DFT results

MACE-MPA-0 (machine-learned potential) gives Ta$_2$HfC$_3$ (Immm, #71) a volume of the unit cell of 138.4 Å³ and a number of atoms in the cell of 12.
r2SCAN+D3(BJ)-ATM predicts that 4H-GaSe has a cell volume of 396.1 Å³ and a number of formula units Z of 8.
PBE gives CuCr$_2$S$_4$ (P2/m, #10) a conventional cell volume (Z = 1) of 126.5 Å³.
SevenNet-l3i5 (machine-learned potential) predicts that M'-YTaO$_4$ has a conventional cell volume of 152.4 Å³, a number of formula units Z of 2 and a volume per atom of 12.70 Å³.